Computed values

When TaNb14Sn (P4/mmm) is calculated with r2SCAN, the interband ε_2 at 3 eV is 19 and the interband ε_2 at 5 eV is 17.